Simulation summary

cubic ScPd$_7$ [Fm-3m] | r²SCAN | unscreened Drude ħω_p: 5.00 eV | ħω of the lowest plasmon: 8.35 eV | negative of the ratio of the real to the imaginary part of the permittivity at 633 nm: 0.39 | absorptance averaged over the solar spectrum in the opaque limit: 33 % | light transmittance τ$_v$ of a 10 nm layer: 26 % | average interband contribution to Im(ε) in the 800–2500 nm range: 51
ZrTiGe [P-62m] | r²SCAN | unscreened Drude ħω_p: 2.58 eV | lowest principal unscreened plasma frequency: 1.74 eV | ħω of the lowest plasmon: 17.78 eV | negative of the ratio of the real to the imaginary part of the permittivity at 633 nm: 0.22 | absorptance averaged over the solar spectrum in the opaque limit: 46 % | light transmittance τ$_v$ of a 10 nm layer: 32 %
monoclinic Sr$_2$GaGe$_3$ [Cm] | r²SCAN | unscreened Drude ħω_p: 3.20 eV | lowest principal unscreened plasma frequency: 2.75 eV | ħω of the lowest plasmon: 13.50 eV | interband absorption onset energy: 0.33 eV | absorptance averaged over the solar spectrum in the opaque limit: 59 % | light transmittance τ$_v$ of a 10 nm layer: 30 %
tetragonal YHfRu$_2$ [P4/mmm] | r²SCAN | unscreened Drude ħω_p: 5.85 eV | lowest principal unscreened plasma frequency: 5.67 eV | ħω of the lowest plasmon: 11.78 eV | absorptance averaged over the solar spectrum in the opaque limit: 45 % | light transmittance τ$_v$ of a 10 nm layer: 29 % | hyperbolic bandwidth: 0.00 eV
tetragonal Ag$_2$ZnAl [P4/mmm] | r²SCAN | unscreened Drude ħω_p: 7.98 eV | ħω of the lowest plasmon: 11.96 eV | negative of the ratio of the real to the imaginary part of the permittivity at 633 nm: 0.35 | absorptance averaged over the solar spectrum in the opaque limit: 28 % | light transmittance τ$_v$ of a 10 nm layer: 17 % | hyperbolic bandwidth: 0.00 eV
tetragonal MgRh$_2$Ga$_4$ [P4$_2$/mnm] | r²SCAN | unscreened Drude ħω_p: 4.20 eV | lowest principal unscreened plasma frequency: 3.78 eV | ħω of the lowest plasmon: 14.51 eV | absorptance averaged over the solar spectrum in the opaque limit: 47 % | light transmittance τ$_v$ of a 10 nm layer: 23 % | hyperbolic bandwidth: 0.00 eV
monoclinic Th$_2$Ni$_2$Te [C2/m] | r²SCAN | unscreened Drude ħω_p: 1.35 eV | lowest principal unscreened plasma frequency: 1.20 eV | ħω of the lowest plasmon: 14.41 eV | absorptance averaged over the solar spectrum in the opaque limit: 53 % | light transmittance τ$_v$ of a 10 nm layer: 31 % | hyperbolic bandwidth: 0.00 eV
tetragonal BaRhPdSb$_2$ [P4/nmm] | r²SCAN | unscreened Drude ħω_p: 4.31 eV | lowest principal unscreened plasma frequency: 3.07 eV | ħω of the lowest plasmon: 12.31 eV | negative of the ratio of the real to the imaginary part of the permittivity at 633 nm: 0.64 | absorptance averaged over the solar spectrum in the opaque limit: 43 % | light transmittance τ$_v$ of a 10 nm layer: 57 %